crystal & space group & functional & spectral width of the indefinite-permittivity range [eV] & interband ε$_2$ averaged over 800–2500 nm \\
\hline
orthorhombic palladium platinum boride (Pd$_2$PtB) & Imm2 & DFT-r2SCAN & 0.00 & 38 \\